Compound	Space group	Case	Method	Remark	Result
KPaGeO5	C2/c	-	DFT (r2SCAN)	-	volume 16 Å³ per atom
C4H4ClN3	P2_1/c	-	r²SCAN+rVV10	-	energy above hull 247 meV/atom; cohesive energy 4.77 eV/atom; density 1.61 g/cm³
Ca5In2As	I4/mcm	-	DFT (r2SCAN)	-	electrons outside the atoms per formula unit 0.38
VS2	P63mc	-	r²SCAN+D3(BJ)	doubtful	volume 18 Å³ per atom
TiCoSi	P4/nmm	at 10 GPa	SevenNet-l3i5 (machine-learned potential)	-	lowest optical phonon at the zone centre (negative if imaginary) 140.0 cm⁻¹
Tl4Y3UTe8	R-3m	-	r²SCAN+rVV10	-	distance to the next valence band of its spin 0.00 eV
NaSc2Te4	P2/m	-	DFT (r2SCAN)	-	volume 32 Å³ per atom
CsBeAs	P-6m2	-	r²SCAN+rVV10	-	mean electron mass 0.35 electron masses
TiNbGe2As2	P4mm	-	DFT (r2SCAN)	-	resistivity times mean free path along worst axis 59.5 ×10⁻¹⁶ Ω m²
Y6PN2S3	C2/m	-	DFT (r2SCAN)	-	field gradient Vzz (P) -0.69 ×10²¹ V/m²; field gradient's asymmetry (P) 0.54; field gradient Vzz (N) -0.69 ×10²¹ V/m²; field gradient's asymmetry (N) 0.17; quadrupole coupling size (N) 0.342 MHz; highest NQR line (N) 0.271 MHz
CdGa4As4S	R3m	(11-20) surface	DFT (r2SCAN)	-	surface energy 0.7 J/m²
Rb2Cu(H2P2O7)2·2H2O	P-1	-	DFT (r2SCAN)	-	elastic constant (C44) 7.8 GPa; elastic constant (C55) 7.2 GPa; elastic constant (C66) 8.4 GPa; elastic constant (C14) 1.2 GPa; elastic constant (C15) 1.3 GPa; elastic constant (C16) 5.8 GPa